SrMoO3 (Pm-3m) by DFT-LDA => mass density 6.40 g/cc, ΔE vs. competing phases -29 meV atom⁻¹, DOS at EF 0.34 per eV per atom; vs experimental value: density = 6.12 g/cm³ (perovskite, from unit-cell volume)